triclinic NbRuWTe<sub>6</sub> in P-1 by r²SCAN+rVV10 → magnetic moment per atom 0.00 μB/atom
rhombohedral BaMoF<sub>6</sub> in R-3m, (11-20) surface plane, 11.2 Å thin film by r2SCAN meta-GGA → magnetic moment per atom 0.25 μB/atom
tetragonal CuFeBi in P4/nmm, +1.6% [001] uniaxial strain by DFT (PBEsol) → magnetic moment per atom 0.80 μB/atom
orthorhombic SrCaMn<sub>4</sub>P<sub>4</sub> in Cmmm by DFT (PBEsol) → magnetic moment per atom 0.48 μB/atom